Simulation summary

Task: estimate the r2SCAN+U+rVV10 result for Li2CoI4 in I-42m.
Answer: electron effective mass m* 23.00 m_0

Task: estimate the r2SCAN+U result for LuUO₄ in R3̄m, rhombohedral.
Answer: electron effective mass m* 9.50 m_0

Q: What does r2SCAN+rVV10 give for C₁₂H₁₄I₆N₂ in P1̄, triclinic?
A: The electron effective mass m* is 4.80 m_0.

Task: estimate the PBEsol result for Y₂C₃N₆ in C2/m, monoclinic.
Answer: electron effective mass m* 0.78 m_0